Computed values

- 1T-platinum ditelluride: optB88-vdW unit cell volume (Z = 1) 77.61 Å³
- orthorhombic BaCuSn [#44]: PET-OMat-S (machine-learned potential) unit cell volume 342.0 Å³, number of atoms in the cell 12, volume per atom 28.50 Å³
- tetragonal ZrCuAg2 [#139]: MS2 unit cell volume (Z = 2) 134.5 Å³
- orthorhombic Sr2HfZrO6 [#51]: SevenNet-l3i5 (machine-learned potential) unit cell volume 283.0 Å³, number of atoms in the cell 20
- orthorhombic Hf3NiO [#63]: r2SCAN unit cell volume (Z = 4) 308.4 Å³
- trigonal Sr6Cr5PtO18 [#156]: PBE+U unit cell volume (Z = 1) 373.5 Å³, volume per atom 12.45 Å³
- YGaSe3 [Pnma]: r2SCAN unit cell volume 461.7 Å³, number of formula units Z 4, volume per atom 23.08 Å³
- monoclinic CuHg2AlSe4 [#8]: WC unit cell volume (16 atoms) 388.4 Å³, volume per atom 24.28 Å³
- Mo [Im-3m]: PBEsol unit cell volume (2 atoms) 30.73 Å³, volume per atom 15.37 Å³
- rhombohedral B7N6P [#160]: PBEsol unit cell volume (hexagonal axes) 273.9 Å³, number of formula units Z 3, volume per atom 6.522 Å³
- cadmium silicon phosphide chalcopyrite: HSE06 unit cell volume (16 atoms) 339.9 Å³
- trigonal InAl2Sb3 [#156]: LDA unit cell volume (Z = 1) 180.5 Å³
- monoclinic ScSnF5 [#15]: r2SCAN unit cell volume 450.8 Å³, number of formula units Z 4
- triclinic RbCdSbBr3Cl3 [#1]: PET-OMat-S (machine-learned potential) unit cell volume (9 atoms) 332.6 Å³
- trigonal InAlAsSb [#156]: PBE0 unit cell volume (4 atoms) 114.6 Å³
- monoclinic Te4As3PS2 [#8]: rVV10 unit cell volume 535.9 Å³, number of atoms in the cell 20
- modderite (cobalt arsenide): r2SCAN unit cell volume (8 atoms) 104.8 Å³
- tetragonal AgTeI [#76]: r2SCAN+rVV10 unit cell volume 403.7 Å³, number of atoms in the cell 12, volume per atom 33.64 Å³
- Si2GeSn [Cm]: GFN1-xTB (tight binding) unit cell volume 590.0 Å³, number of atoms in the cell 24
- PdNiGe [P4/nmm]: PBE unit cell volume 84.17 Å³, number of atoms in the cell 6, volume per atom 14.03 Å³
- terbium iron garnet (Tb3Fe5O12): r2SCAN+U, at 300 K with vibrations unit cell volume 1934 Å³, number of atoms in the cell 160
- orthorhombic RuGa2 [#70]: r2SCAN unit cell volume 336.2 Å³, number of formula units Z 8, volume per atom 14.01 Å³
- delafossite silver indium oxide [#166]: PBE+D3 unit cell volume (hexagonal axes) 179.4 Å³, number of atoms in the cell 12
- monoclinic ScS2 [#12]: r2SCAN unit cell volume (Z = 4) 255.8 Å³, volume per atom 21.32 Å³